First-principles data

Calculations on Au3Na3Sb2 (space group #166) with r2SCAN+rVV10 yield a modulus of rigidity (G) of 16 GPa and an E of 42 GPa. Calculations on Sc3Dy2S6 (space group #163) with r2SCAN yield a modulus of rigidity (G) of 48 GPa and an E of 120 GPa. Calculations on Ir2Os2Ni (space group #139) with r2SCAN yield a modulus of rigidity (G) of 199 GPa and an E of 501 GPa. Calculations on Ruddlesden–Popper Ti2Sr3O7 with PBE yield a modulus of rigidity (G) of 82.9 GPa and an E of 207 GPa. Calculations on Ti3Sr2Ba2GeO12 (space group #224) with PBEsol yield a modulus of rigidity (G) of 118 GPa and an E of 291 GPa. With r2SCAN, we obtain for Zn4RbAs3 (space group #166) a modulus of rigidity (G) of 29.1 GPa and an E of 73 GPa. Calculations on VCrO5 (space group #31) with r2SCAN+rVV10 yield a modulus of rigidity (G) of 37.6 GPa and an E of 94.8 GPa. Calculations on ZnCuLaAs2 (space group #8) with r2SCAN+rVV10 yield a modulus of rigidity (G) of 21 GPa and an E of 57 GPa. With r2SCAN+rVV10, we obtain for Tl4NaO2I (space group #15) a modulus of rigidity (G) of 7 GPa and an E of 20 GPa. With r2SCAN+rVV10, we obtain for SnBaTl4Te4 (space group #166) a modulus of rigidity (G) of 16 GPa and an E of 40 GPa. With PBE, we obtain for RuP3 (space group #204) a modulus of rigidity (G) of 61 GPa and an E of 161 GPa. With PBE, we obtain for TiErGe (space group #129) a modulus of rigidity (G) of 51 GPa and an E of 128 GPa. With r2SCAN, we obtain for Cd2BeLi3P3 (space group #9) a modulus of rigidity (G) of 45 GPa and an E of 108 GPa. Calculations on Zn3RuLi2 (space group #164) with r2SCAN yield a modulus of rigidity (G) of 33 GPa and an E of 88 GPa. Calculations on HfCoGa (space group P-62m) (no spin) with r2SCAN yield a modulus of rigidity (G) of 71 GPa and an E of 186 GPa. With r2SCAN, we obtain for MgScGe (space group #189) a modulus of rigidity (G) of 54 GPa and an E of 131 GPa. Calculations on ZrLi2SiO5 (space group #129) with r2SCAN yield a modulus of rigidity (G) of 70.1 GPa and an E of 178 GPa. With r2SCAN, we obtain for Hf6InPb (space group P4/mmm) a modulus of rigidity (G) of 67 GPa and an E of 168 GPa. With r2SCAN+rVV10, we obtain for AgSbTe (space group #62) a modulus of rigidity (G) of 9 GPa and an E of 26 GPa. Calculations on Ag4CaSi2 (space group #65) (spin polarization neglected) with r2SCAN yield a modulus of rigidity (G) of 34 GPa and an E of 91 GPa. With r2SCAN, we obtain for BaZnPb (space group P63/mmc) a modulus of rigidity (G) of 25.2 GPa and an E of 61 GPa. Calculations on ordered NiTe0.5Se1.5 (space group #4) with r2SCAN yield a modulus of rigidity (G) of 50 GPa and an E of 119 GPa. With PBE, we obtain for SrOs3Ir3As4 (space group P-6m2) a modulus of rigidity (G) of 71 GPa and an E of 190 GPa. With r2SCAN, we obtain for Al4ZrC4 (space group #166) a modulus of rigidity (G) of 137 GPa and an E of 331 GPa.